Crystal & Symmetry & Theory & Result \\
\hline
SrCdHf2O6 & Pmn21 & r2SCAN meta-GGA & volume of the conventional unit cell 261.2 Å³; number of formula units Z 2 \\
N$_3$OTaY$_2$ & Immm, #71 & HSE06 hybrid DFT & cell volume V (14 atoms) 188.6 Å³ \\